Q: What does DFT-r2SCAN give for Eu3TcO6 (R-3, rhombohedral)?
A: The 5d-projected electron count per Eu site in the occupied bands is 1.1, the barycentre of the filled part of the Eu 5d band referenced to the Fermi energy is -4.32 eV, the 4f-projected electron count per Eu site in the occupied bands is 6.5, the barycentre of the filled part of the Eu 4f band referenced to the Fermi energy is -0.91 eV, the 4d-projected electron count per Tc site in the occupied bands is 4.7 and the barycentre of the filled part of the Tc 4d band referenced to the Fermi energy is -4.06 eV.

Q: What does DFT-r2SCAN give for ScCoRhIn (F-43m)?
A: The 5s-projected electron count per In site in the occupied bands is 1.2, the barycentre of the filled part of the In 5s band referenced to the Fermi energy is -6.34 eV, the 5p-projected electron count per In site in the occupied bands is 2.5 and the barycentre of the filled part of the In 5p band referenced to the Fermi energy is -2.86 eV.

Task: estimate the DFT-r2SCAN result for BaRhAs2 (Cmcm, orthorhombic).
Answer: 5p-projected electron count per Ba site in the occupied bands 6.0, barycentre of the filled part of the Ba 5p band referenced to the Fermi energy -13.22 eV, 4d-projected electron count per Rh site in the occupied bands 8.4, barycentre of the filled part of the Rh 4d band referenced to the Fermi energy -2.65 eV, 4s-projected electron count per As site in the occupied bands 1.7 and barycentre of the filled part of the As 4s band referenced to the Fermi energy -10.94 eV

Q: What does r2SCAN+rVV10 give for monoclinic NbTe2 (C2/m, monoclinic)?
A: The 4d-projected electron count per Nb site in the occupied bands is 4.4, the barycentre of the filled part of the Nb 4d band referenced to the Fermi energy is -2.38 eV, the 5s-projected electron count per Te site in the occupied bands is 1.8, the barycentre of the filled part of the Te 5s band referenced to the Fermi energy is -11.33 eV, the 5p-projected electron count per Te site in the occupied bands is 4.1 and the barycentre of the filled part of the Te 5p band referenced to the Fermi energy is -3.01 eV.

Q: What does r2SCAN+rVV10 give for KHgAs (P63/mmc)?
A: The 3p-projected electron count per K site in the occupied bands is 6.0, the barycentre of the filled part of the K 3p band referenced to the Fermi energy is -14.59 eV, the 5d-projected electron count per Hg site in the occupied bands is 9.9, the barycentre of the filled part of the Hg 5d band referenced to the Fermi energy is -7.58 eV, the 4s-projected electron count per As site in the occupied bands is 1.8 and the barycentre of the filled part of the As 4s band referenced to the Fermi energy is -10.63 eV.

Task: estimate the DFT-r2SCAN result for RaSbO2Br (Cmcm, orthorhombic).
Answer: 4p-projected electron count per Br site in the occupied bands 5.8 and barycentre of the filled part of the Br 4p band referenced to the valence band edge E_v -2.22 eV

Q: What does r2SCAN+rVV10 give for C11H12N4S2 (P-1)?
A: The 2p-projected electron count per C site in the occupied bands is 2.8, the barycentre of the filled part of the C 2p band referenced to the valence band edge E_v is -5.55 eV, the 1s-projected electron count per H site in the occupied bands is 0.7, the barycentre of the filled part of the H 1s band referenced to the valence band edge E_v is -6.29 eV, the 2p-projected electron count per N site in the occupied bands is 3.2 and the barycentre of the filled part of the N 2p band referenced to the valence band edge E_v is -5.62 eV.

Task: estimate the DFT-r2SCAN result for Mg3Ga6Al (Immm, orthorhombic).
Answer: 4s-projected electron count per Ga site in the occupied bands 1.2, barycentre of the filled part of the Ga 4s band referenced to the Fermi energy -6.03 eV, 4p-projected electron count per Ga site in the occupied bands 2.4, barycentre of the filled part of the Ga 4p band referenced to the Fermi energy -3.76 eV, 3p-projected electron count per Al site in the occupied bands 2.2 and barycentre of the filled part of the Al 3p band referenced to the Fermi energy -3.77 eV